DFT results

Compound  Symmetry  Theory  Work of adhesion to Cu(111) by r2SCAN+rVV10 [J/m²]
Zn2Ti5C3  No. 166  r2SCAN+rVV10  4.16